According to PBE, potassium hexafluoroosmate(V) [R-3] has a unit cell volume (hexagonal axes, 24 atoms) of 403.7 Å³.